First-principles data

## rhombohedral TiLu2MgO6 (11-20) surface (R-3), 10.9 Å film
DFT-HSE06 results
surface ionization energy: 7.06 eV

## triclinic SnK2Se3 (010) surface (P-1), K termination above Se, from the bulk band edges
DFT-HSE06 results
surface ionization energy: 4.76 eV

## monoclinic Al3GaN4 (001) surface (Pm), AlN termination above AlN and AlN, from the bulk band edges
DFT-r2SCAN results
surface ionization energy: 6.11 eV

## monoclinic AlBiS3 (10-1) surface (P21/c), S termination above S and S, from the bulk band edges
r2SCAN+rVV10 results
surface ionization energy: 6.48 eV

## zinc-blende GaP (F-43m), (100) surface, ending in half a plane of Ga over P, from the bulk band edges
DFT-r2SCAN results
surface ionization energy: 5.06 eV
observed: surface ionisation energy 5.65 eV ((100) face, cleaned and annealed surface, UV photoemission)

## SiS2, atomically thin sheet, two layers, parallel, S over S
HSE12s results
ionization energy: 7.08 eV

## monoclinic Zn3TeS2 (010) surface (Cc), ZnTeS termination above Zn, from the bulk band edges
DFT-HSE06 results
surface ionization energy: 6.13 eV

## triclinic SnAg2SrSe3S (1-11) surface (P1), 2 Se termination above SrAg2Sn, from the bulk band edges
DFT-HSE06 results
surface ionization energy: 5.07 eV

## monoclinic C9H10AgNO3 (001) surface (P21), H termination above H and C, from the bulk band edges
r2SCAN+rVV10 results
surface ionization energy: 5.30 eV

## wolframite-type TaGaO4 (011) surface (P2/c), O termination above Ga, from the bulk band edges
DFT-r2SCAN results
surface ionization energy: 7.28 eV

## monoclinic Er2Si2O7 (010) surface (C2/m), Er termination above 2 O, from the bulk band edges
DFT-HSE06 results
remark: 4f levels left out
surface ionization energy: 6.46 eV

## In2O3 (Ima2), (110) surface
DFT-r2SCAN results
surface ionization energy: 6.69 eV
observed: In2O3 (Ia-3): surface ionisation energy 8.15 eV